r2SCAN predicts that a dilute Pd solute in Zr2TaC2 (#15) has a solution energy of Pd relative to its pure element of 2.28 eV, a ΔH_sol(Pd) at saturation of 3.42 eV and a lattice volume change per dissolved palladium atom of -2.1 Å^3.